Computed values

[r2SCAN with spin–orbit coupling] tetragonal CaSrSb (I4/mmm, tetragonal) (remark: The undoped crystal's own electrons and holes change the coefficient by 10 μV/K or more up to 10¹⁸ per cm³ at 300 K, up to 10²⁰ at 600 K and up to 10²¹ at 900 K, and the second set's often at heavier doping and lower temperature too. Those values, of which some even have their sign reversed, hang on the gap, and on giving electrons and holes the same relaxation time. r2SCAN usually makes a gap too narrow): undoped Seebeck coefficient (300 K) = -356 μV/K, undoped Seebeck coefficient (600 K) = -233 μV/K, undoped Seebeck coefficient (900 K) = -198 μV/K
[HSE06 with spin–orbit coupling] trigonal Zn2Sr2O2TeSe (P3m1, trigonal): undoped Seebeck coefficient (900 K) = -235 μV/K
[r2SCAN with spin–orbit coupling] monoclinic BiSrO3 (C2/m, monoclinic) (remark: The undoped crystal's own electrons and holes change the coefficient by 10 μV/K or more up to 10¹⁸ per cm³ at 600 K and up to 10¹⁹ at 900 K, and the second set's often at heavier doping and lower temperature too. Those values, of which some even have their sign reversed, hang on the gap, and on giving electrons and holes the same relaxation time. r2SCAN usually makes a gap too narrow. HSE06 gives these bands a gap of 0.97 eV): undoped Seebeck coefficient (third, 300 K) = -676 μV/K, undoped Seebeck coefficient (third, 600 K) = -346 μV/K, undoped Seebeck coefficient (third, 900 K) = -242 μV/K
[HSE06 with spin–orbit coupling] open-framework silicon (Si24): undoped Seebeck coefficient (600 K) = -38 μV/K, undoped Seebeck coefficient (900 K) = -54 μV/K
[r2SCAN with spin–orbit coupling] SrPd (Cmcm) (remark: The undoped crystal's own electrons and holes change the coefficient by 10 μV/K or more up to 10²¹ per cm³ at 300 K, up to 10²¹ at 600 K and up to 10²¹ at 900 K, and the second set's often at heavier doping and lower temperature too. Those values, of which some even have their sign reversed, hang on the overlap, and on giving electrons and holes the same relaxation time): undoped Seebeck coefficient (c, 300 K) = -4 μV/K, undoped Seebeck coefficient (c, 600 K) = -16 μV/K, undoped Seebeck coefficient (c, 900 K) = -15 μV/K
[HSE06 with spin–orbit coupling] Cu2MgSiTeSe3 (Cm): undoped Seebeck coefficient (900 K) = -551 μV/K
[r2SCAN with spin–orbit coupling] Bi2Sn5S8 (P-3m1) (remark: The undoped crystal's own electrons and holes change the coefficient by 10 μV/K or more up to 10²⁰ per cm³ at 300 K, up to 10²⁰ at 600 K and up to 10²⁰ at 900 K, and the second set's often at heavier doping and lower temperature too. Those values hang on the overlap, and on giving electrons and holes the same relaxation time. r2SCAN can close a real gap. HSE06 gives these bands no gap): undoped Seebeck coefficient (a, 300 K) = 10 μV/K, undoped Seebeck coefficient (a, 600 K) = 36 μV/K, undoped Seebeck coefficient (a, 900 K) = 46 μV/K
[r2SCAN with spin–orbit coupling] orthorhombic SnAu2BaS4 (C2221, orthorhombic) (remark: The undoped crystal's own electrons and holes change the coefficient by 10 μV/K or more up to 10¹⁸ per cm³ at 900 K, and the second set's often at heavier doping and lower temperature too. Those values hang on the gap, and on giving electrons and holes the same relaxation time. r2SCAN usually makes a gap too narrow. HSE06 gives these bands a gap of 1.40 eV): undoped Seebeck coefficient (600 K) = -101 μV/K, undoped Seebeck coefficient (900 K) = -35 μV/K